{"formula": "ilmenite-type MgSnO3", "sg": "R-3", "xc": "r2SCAN+U, scaled to measurement", "Mn²⁺ emission energy (r2SCAN+U) [eV]": 1.93}